Simulation summary

Formula, Space group, System, Functional, Frequency below which heat is carried (50%) [cm-1], Frequency below which heat is carried (90%) [cm-1]
tetragonal ZnCaGe2N4, "I-4, no. 82", at 300 kelvin, r2SCAN, 65, 182
wurtzite magnesium selenide, "P6_3mc, no. 186", at 300 kelvin, r2SCAN+rVV10, 60, 102
Ca4BiAsO, I4mm, at 600 K, r2SCAN, 44, 230
rhombohedral CuBiP2Se6, "R-3, no. 148", at 300 kelvin, r2SCAN+rVV10, 31, 56
hexagonal NbYN2, "P6_3/mmc, no. 194", at 600 kelvin, r2SCAN, 169, 217
ZrSnO4, C2/c, at 600 K, r2SCAN, 80, 334
rhombohedral MgK4Br6, "R-3c, no. 167", at 300 kelvin, r2SCAN+rVV10, 27, 79
orthorhombic strontium thioaluminate, "Cccm, no. 66", at 300 kelvin, r2SCAN, 85, 266
monoclinic InCuBaF7, "C2/c, no. 15", at 300 kelvin, r2SCAN, 42, 146
orthorhombic ZrHf2N4, "Cmcm, no. 63", at 300 kelvin, r2SCAN, 97, 231
orthorhombic TiTb2O5, "Pnma, no. 62", at 600 kelvin, r2SCAN, 53, 191
cubic Cr4GaMnS8, "F-43m, no. 216", at 600 kelvin, r2SCAN, 60, 151
trigonal lanthanum oxyselenide, "P-3m1, no. 164", at 300 kelvin, r2SCAN, 70, 118
BaSr2As2, P-3m1, at 300 K, r2SCAN+rVV10, 41, 108
monoclinic dysprosium niobate, "C2/c, no. 15", at 300 kelvin, r2SCAN, 68, 290
L12 titanium trialuminide, -, at 300 kelvin, r2SCAN, 191, 287
MoB-type tungsten monoboride, -, at 300 kelvin, r2SCAN, 103, 159
stibiocolumbite (NbSbO4), -, at 600 kelvin, r2SCAN, 62, 401
monoclinic SrRh2Se4O12, "P2/m, no. 10", at 600 kelvin, r2SCAN, 58, 226
tetragonal calcium hydride iodide, "P4/nmm, no. 129", at 600 kelvin, r2SCAN+rVV10, 43, 122